DFT results

RhPd5Zn6 (No. 65) / DFT (r2SCAN) / real part of the dielectric constant at a wavelength of 633 nm -5.3 / imaginary permittivity ε″ at 633 nm 15
In2SbP (No. 122), negative charge carriers (e⁻) / HSE06 with spin–orbit coupling / S (300 K, doping 1e+18 cm⁻³) -136 μV/K / S (300 K, doping 1e+19 cm⁻³) -42 μV/K
Li2SrPaCl8 (No. 65) / hybrid DFT (HSE06) / calculated bandgap 3.27 eV
Cu2FeAlO4 (No. 164), +1% biaxial strain in the (10-10) plane / hybrid DFT (HSE06) / magnetic moment 0.12 μB per atom
Rb4AuI2Cl (No. 2) / DFT (PBEsol) / volume 43.5 Å3/atom
Sr3Y2BiCu3FeO12 (No. 38) / r²SCAN+U / density 6.32 g cm⁻³
Sr3CuPtO6 (No. 15) / hybrid DFT (HSE06) / calculated bandgap 3.29 eV
TlSnPS4(1 0 0) slab (No. 33), top layer 2 S, then P, from the bulk band edges / hybrid DFT (HSE06) / surface ionization potential (IP) 5.85 eV
CdZn2O3 (P3m1), +2.25% biaxial strain in the (10-10) plane, other dimensions held / BEEF-vdW / ΔE vs. the undeformed cell 10.15 meV per atom / mean in-plane stress (negative in compression) 5.159 GPa
AgZn3 (No. 115) / DFT (r2SCAN) / shear modulus 58 GPa / Young modulus 145 GPa
Sm2Zn(SO4)2(TeO3)2 (P-1) / DFT (r2SCAN) / distance between the nearest sulfur and oxygen atoms 1.47 Å / distance between the nearest tellurium and oxygen atoms 1.88 Å / distance between the nearest zinc and oxygen atoms 2.03 Å / distance between the nearest samarium and oxygen atoms 2.33 Å
AgGaGeO4 (No. 82) / DFT (r2SCAN) / zz component of the Ag electric-field-gradient tensor in its principal axis system 7.51 ×10²¹ V/m² / silver electric field gradient (EFG) asymmetry parameter 0.00 / zz component of the Ga electric-field-gradient tensor in its principal axis system 1.86 ×10²¹ V/m² / gallium electric field gradient (EFG) asymmetry parameter 0.00 / abs(CQ) for Ga 7.69 MHz / highest NQR transition frequency for Ga 3.84 MHz